First-principles data

r2SCAN+rVV10 with HSE06 band edges gives a S monovacancy (V(S)) in silicon disulfide (space group P2₁/c) (site 4e at 0.25 0.14 0.49, in the growth that favours it most) an energy of formation for net charge +2 with the electron chemical potential at the VBM of -0.33 eV, an energy of formation for net charge 0 with the electron chemical potential at the VBM of 1.24 eV, an energy of formation for net charge -1 with the electron chemical potential at the VBM of 4.80 eV and an energy of formation for net charge -2 with the electron chemical potential at the VBM of 8.94 eV.
r2SCAN with HSE06 band edges gives a Sc monovacancy (V(Sc)) in ScAl₃N₄ (space group Cm) (in the growth that favours it most) (remark: further charges may be stable) an energy of formation for net charge +3 with the electron chemical potential at the VBM of 1.52 eV, an energy of formation for net charge +2 with the electron chemical potential at the VBM of 2.85 eV, an energy of formation for net charge +1 with the electron chemical potential at the VBM of 4.60 eV, an energy of formation for net charge 0 with the electron chemical potential at the VBM of 5.94 eV, an energy of formation for net charge -1 with the electron chemical potential at the VBM of 8.17 eV and an energy of formation for net charge -2 with the electron chemical potential at the VBM of 10.85 eV.
r2SCAN with HSE06 band edges predicts that Si-site Co (Co(Si)) in zinc-blende silicon carbide (in the growth that favours it most) has an energy of formation for net charge +1 with the electron chemical potential at the VBM of 2.36 eV, an energy of formation for net charge 0 with the electron chemical potential at the VBM of 3.78 eV, an energy of formation for net charge -1 with the electron chemical potential at the VBM of 5.63 eV and an energy of formation for net charge -2 with the electron chemical potential at the VBM of 7.94 eV.
r2SCAN+rVV10 with HSE06 band edges gives Al-site Si (Si(Al)) in Ag₂Al₂TeSe₃ (space group C2) (in the growth that favours it most) (remark: further charges may be stable) an energy of formation for net charge +1 with the electron chemical potential at the VBM of -0.48 eV, an energy of formation for net charge 0 with the electron chemical potential at the VBM of 1.46 eV and an energy of formation for net charge -1 with the electron chemical potential at the VBM of 3.20 eV.
r2SCAN with HSE06 band edges predicts that an O monovacancy (V(O)) in Sr₆ScAl(BO₃)₆ (space group R3̄) (site 18f at 0.01 0.26 0.19, in the growth that favours it most) has an energy of formation for net charge +2 with the electron chemical potential at the VBM of -5.52 eV, an energy of formation for net charge +1 with the electron chemical potential at the VBM of -1.36 eV, an energy of formation for net charge 0 with the electron chemical potential at the VBM of 2.10 eV, an energy of formation for net charge -1 with the electron chemical potential at the VBM of 8.10 eV and an energy of formation for net charge -2 with the electron chemical potential at the VBM of 14.56 eV.
r2SCAN with HSE06 band edges predicts that a native Si interstitial (Siᵢ) in X1-lanthanum oxyorthosilicate (in the growth that favours it most) (remark: further charges may be stable) has an energy of formation for net charge -2 with the electron chemical potential at the VBM of 13.00 eV, an energy of formation for net charge -3 with the electron chemical potential at the VBM of 18.83 eV and an energy of formation for net charge -4 with the electron chemical potential at the VBM of 24.30 eV.
r2SCAN with HSE06 band edges gives Ge-site Sb (Sb(Ge)) in Hg₂Ge₂AsP₃ (space group C2) (in the growth that favours it most) an energy of formation for net charge +1 with the electron chemical potential at the VBM of 0.58 eV and an energy of formation for net charge 0 with the electron chemical potential at the VBM of 1.07 eV.
r2SCAN with HSE06 band edges gives interstitial H in AgZnPS4 (space group Pna21) (in the growth that favours it most) (remark: further charges may be stable) an energy of formation for net charge +1 with the electron chemical potential at the VBM of -0.05 eV, an energy of formation for net charge 0 with the electron chemical potential at the VBM of 2.08 eV and an energy of formation for net charge -1 with the electron chemical potential at the VBM of 3.62 eV.
r2SCAN+rVV10 with HSE06 band edges gives S-site F (F(S)) in Ag₂CdSnSeS₃ (space group Cm) (site 2a at 0.86 0 0.72, in the growth that favours it most) an energy of formation for net charge +1 with the electron chemical potential at the VBM of 0.47 eV and an energy of formation for net charge -1 with the electron chemical potential at the VBM of 2.31 eV.
r2SCAN with HSE06 band edges predicts that Mg-site Tb (Tb(Mg)) in MgBeSi₂P₄ (space group I4̄) (in the growth that favours it most) has an energy of formation for net charge +1 with the electron chemical potential at the VBM of 0.94 eV, an energy of formation for net charge 0 with the electron chemical potential at the VBM of 2.86 eV and an energy of formation for net charge -1 with the electron chemical potential at the VBM of 5.12 eV.
r2SCAN with HSE06 band edges predicts that a native Sn interstitial (Snᵢ) in antiperovskite Ca₃SnO (in the growth that favours it most) (remark: further charges may be stable) has an energy of formation for net charge +2 with the electron chemical potential at the VBM of 5.21 eV, an energy of formation for net charge +1 with the electron chemical potential at the VBM of 4.73 eV, an energy of formation for net charge 0 with the electron chemical potential at the VBM of 4.33 eV, an energy of formation for net charge -1 with the electron chemical potential at the VBM of 4.39 eV and an energy of formation for net charge -2 with the electron chemical potential at the VBM of 4.65 eV.
r2SCAN with HSE06 band edges predicts that an O monovacancy (V(O)) in huntite (CaMg₃(CO₃)₄) (site 18f at 0.01 0.21 0.18, in the growth that favours it most) (remark: further charges may be stable) has an energy of formation for net charge +2 with the electron chemical potential at the VBM of -2.62 eV, an energy of formation for net charge +1 with the electron chemical potential at the VBM of -0.04 eV, an energy of formation for net charge 0 with the electron chemical potential at the VBM of 2.48 eV, an energy of formation for net charge -1 with the electron chemical potential at the VBM of 8.26 eV and an energy of formation for net charge -2 with the electron chemical potential at the VBM of 14.75 eV.
r2SCAN+rVV10 with HSE06 band edges predicts that an In monovacancy (V(In)) in InSb₂S₄Cl (space group C2/m) (in the growth that favours it most) (remark: further charges may be stable) has an energy of formation for net charge +3 with the electron chemical potential at the VBM of -0.29 eV, an energy of formation for net charge +2 with the electron chemical potential at the VBM of -0.04 eV, an energy of formation for net charge +1 with the electron chemical potential at the VBM of 0.67 eV, an energy of formation for net charge 0 with the electron chemical potential at the VBM of 2.26 eV, an energy of formation for net charge -1 with the electron chemical potential at the VBM of 2.79 eV and an energy of formation for net charge -3 with the electron chemical potential at the VBM of 4.76 eV.
r2SCAN with HSE06 band edges gives O-site Cl (Cl(O)) in tetragonal lanthanum oxyfluoride (in the growth that favours it most) an energy of formation for net charge +1 with the electron chemical potential at the VBM of -2.33 eV, an energy of formation for net charge 0 with the electron chemical potential at the VBM of 2.94 eV and an energy of formation for net charge -1 with the electron chemical potential at the VBM of 8.46 eV.
r2SCAN with HSE06 band edges gives Ge vacancy in Bi4Ge3O12 (space group I-43d) (in the growth that favours it most) an energy of formation for net charge -3 with the electron chemical potential at the VBM of 11.06 eV and an energy of formation for net charge -4 with the electron chemical potential at the VBM of 12.30 eV.
r2SCAN with HSE06 band edges gives H in an interstitial position (Hᵢ) in wurtz-stannite Cu₂HgSiS₄ (in the growth that favours it most) an energy of formation for net charge +1 with the electron chemical potential at the VBM of 0.74 eV, an energy of formation for net charge 0 with the electron chemical potential at the VBM of 2.21 eV and an energy of formation for net charge -1 with the electron chemical potential at the VBM of 3.15 eV.
r2SCAN+rVV10 with HSE06 band edges gives Se-site F (F(Se)) in PtTeSe₄ (space group C2/m) (site 4i at 0.13 0 0.35, in the growth that favours it most) an energy of formation for net charge +1 with the electron chemical potential at the VBM of 0.93 eV and an energy of formation for net charge -1 with the electron chemical potential at the VBM of 1.16 eV.
r2SCAN with HSE06 band edges gives a native N interstitial (Nᵢ) in yttrium carbodiimide (space group R3̄c) (in equilibrium with the phases into which the crystal would decompose) (remark: further charges may be stable) an energy of formation for net charge 0 with the electron chemical potential at the VBM of 4.04 eV, an energy of formation for net charge -1 with the electron chemical potential at the VBM of 6.32 eV, an energy of formation for net charge -2 with the electron chemical potential at the VBM of 11.23 eV and an energy of formation for net charge -3 with the electron chemical potential at the VBM of 16.08 eV.
r2SCAN with HSE06 band edges gives Cu on Li's site in hexagonal Li3P (space group P63/mmc) (site 2b at 0 0 0.25, in the growth that favours it most) an energy of formation for net charge +2 with the electron chemical potential at the VBM of 0.93 eV, an energy of formation for net charge +1 with the electron chemical potential at the VBM of 0.33 eV and an energy of formation for net charge 0 with the electron chemical potential at the VBM of 0.16 eV.
r2SCAN with HSE06 band edges predicts that Ge on Cu's site in wurtzite-stannite Cu2CdGeS4 (space group Pmn21) (in the growth that favours it most) (remark: further charges may be stable) has an energy of formation for net charge +3 with the electron chemical potential at the VBM of 0.76 eV, an energy of formation for net charge +2 with the electron chemical potential at the VBM of 0.71 eV, an energy of formation for net charge +1 with the electron chemical potential at the VBM of 0.78 eV and an energy of formation for net charge 0 with the electron chemical potential at the VBM of 2.43 eV.
r2SCAN+rVV10 with HSE06 band edges predicts that Cd on the Te site (Cd(Te)) in Mg₃CdTe₄ (space group P4̄3m) (in the growth that favours it most) has an energy of formation for net charge +4 with the electron chemical potential at the VBM of 0.32 eV, an energy of formation for net charge +3 with the electron chemical potential at the VBM of 0.21 eV, an energy of formation for net charge +2 with the electron chemical potential at the VBM of 0.13 eV, an energy of formation for net charge +1 with the electron chemical potential at the VBM of 1.57 eV, an energy of formation for net charge 0 with the electron chemical potential at the VBM of 3.06 eV and an energy of formation for net charge -1 with the electron chemical potential at the VBM of 5.39 eV.
r2SCAN with HSE06 band edges gives F on O's site in orthorhombic Ba2SiO4 (space group Pnma) (site 4c at 0.19 0.25 0.43, in the growth that favours it most) an energy of formation for net charge +1 with the electron chemical potential at the VBM of -2.81 eV, an energy of formation for net charge 0 with the electron chemical potential at the VBM of 2.26 eV and an energy of formation for net charge -1 with the electron chemical potential at the VBM of 6.91 eV.
r2SCAN with HSE06 band edges predicts that O-site F (F(O)) in CoNbO₄ (space group C2/m) (site 4i at 0.14 0 0.03, in equilibrium with the phases into which the crystal would decompose) (remark: further charges may be stable) has an energy of formation for net charge +1 with the electron chemical potential at the VBM of -1.16 eV.
r2SCAN+rVV10 with HSE06 band edges predicts that Te on the Se site (Te(Se)) in Zn₂TeSe (space group Cm) (site 2a at 0.93 0 0.29, in the growth that favours it most) has an energy of formation for net charge 0 with the electron chemical potential at the VBM of -0.07 eV.
r2SCAN with HSE06 band edges gives a Ca monovacancy (V(Ca)) in grossular garnet Ca₃Al₂Si₃O₁₂ (in the growth that favours it most) (remark: further charges may be stable) an energy of formation for net charge -1 with the electron chemical potential at the VBM of 5.30 eV and an energy of formation for net charge -2 with the electron chemical potential at the VBM of 7.77 eV.
r2SCAN+rVV10 with HSE06 band edges predicts that Te vacancy in zinc-blende CdTe (space group F-43m) (in the growth that favours it most) (remark: further charges may be stable) has an energy of formation for net charge +2 with the electron chemical potential at the VBM of 0.23 eV and an energy of formation for net charge 0 with the electron chemical potential at the VBM of 1.81 eV.
r2SCAN+rVV10 with HSE06 band edges gives a Zn monovacancy (V(Zn)) in ZnBeTe₂ (space group Pmn2₁) (in the growth that favours it most) (remark: further charges may be stable) an energy of formation for net charge -1 with the electron chemical potential at the VBM of 2.01 eV and an energy of formation for net charge -2 with the electron chemical potential at the VBM of 2.60 eV.
r2SCAN with HSE06 band edges predicts that Sb-site Si (Si(Sb)) in Ba₂LaSbO₆ (space group R3̄) (in the growth that favours it most) has an energy of formation for net charge 0 with the electron chemical potential at the VBM of 3.51 eV and an energy of formation for net charge -1 with the electron chemical potential at the VBM of 5.11 eV.
r2SCAN+rVV10 with HSE06 band edges gives a native Mg interstitial (Mgᵢ) in Mg₂HgTe₃ (space group Cc) (in the growth that favours it most) (remark: further charges may be stable) an energy of formation for net charge +2 with the electron chemical potential at the VBM of -0.78 eV and an energy of formation for net charge 0 with the electron chemical potential at the VBM of 2.24 eV.
r2SCAN with HSE06 band edges gives Al on Sn's site in cubic BaSnO3 (space group Pm-3m) (in the growth that favours it most) an energy of formation for net charge +2 with the electron chemical potential at the VBM of 0.63 eV, an energy of formation for net charge 0 with the electron chemical potential at the VBM of 1.77 eV and an energy of formation for net charge -1 with the electron chemical potential at the VBM of 2.80 eV.
r2SCAN with HSE06 band edges gives an In monovacancy (V(In)) in CuInW₂O₈ (space group C2/c) (in the growth that favours it most) (remark: further charges may be stable) an energy of formation for net charge -3 with the electron chemical potential at the VBM of 2.57 eV.
r2SCAN+rVV10 with HSE06 band edges gives Mg on Y's site in BaYCuTe2Se (space group Cmcm) (in the growth that favours it most) an energy of formation for net charge 0 with the electron chemical potential at the VBM of 1.05 eV and an energy of formation for net charge -1 with the electron chemical potential at the VBM of 1.08 eV.